Calculated properties

When Zn2Ni9Ge (P4/mmm) is calculated with DFT-r2SCAN, the ΔE_hull is 17 meV atom⁻¹, the atomization energy per atom is 4.21 eV atom⁻¹, the DOS(E_F) is 0.61 per eV per atom, the bare Sommerfeld coefficient is 17.3 mJ/(mol K²) and the calculated density is 9.18 g/cc.